Computed values

HSE06 gives the (Sc$_{\mathrm{Hf}}$ + Li$_{\mathrm{i}}$) complex in monoclinic hafnia (remark: some electrons of Sc_Hf–Li_i(-1) may be the host's own; shallow levels aren't counted) a minimum stable defect charge q of -1 e. r2SCAN+rVV10 gives C$_{24}$H$_{22}$K$_{2}$O$_{12}$P$_{4}$ (space group #2) a volume per atom of 10.1 Å^3/atom. r2SCAN + spin-orbit coupling gives gallium(II) bromide (space group #161) a spin-splitting energy ΔE (VB) of 0.00 meV and a SOC-induced conduction-band spin splitting of 1 meV. r2SCAN+U predicts that Fe1 O5 Sb1 Sr1 (space group #15) has a d ln M/d ln V of 0.01 and a bulk modulus of elasticity of 96.1 GPa. G0W0@r2SCAN (with r2SCAN's spin-orbit coupling added) gives Hf1 Pt1 S4 (space group #164) a theoretical direct QP gap (G₀W₀+SOC) of 2.20 eV and a theoretical energy difference between the lowest direct and fundamental quasiparticle gaps (G₀W₀ including spin–orbit coupling) of 0.64 eV. PBEsol predicts that In2 S1 Se1 Te1 (space group #9) has a transverse sound velocity v$_{t}$ of the polycrystalline aggregate of 1.390 km/s and a Debye temperature Θ$_{D}$ from the average sound velocity of 141.6 K. r2SCAN gives TaWCo6 (space group P-6m2) a volume per atom of 11.7 Å^3/atom. vdW-DF2 gives Ta2W2Ag (space group I4/mmm) (on the lattice of Ta2W2Ru) (remark: without LO-TO splitting) a top zone-centre optical mode of 184 cm-1.